First-principles data

ZrTh3C4 (space group R-3m, No. 166), (01-18) facet | r²SCAN (remark: on (01−18), next to C and Th, at a higher saddle than the lowest, with the bond at 1.18 Å) | transition-state energy E_TS for dissociative adsorption of N2 (r²SCAN) 0.47 eV
Ga4ZrTm (space group I-4m2, No. 119), (001) facet | r²SCAN (remark: on the Tm side of (001), next to Tm, at a higher saddle than the lowest, with the bond at 1.22 Å) | transition-state energy E_TS for dissociative adsorption of N2 (r²SCAN) -0.16 eV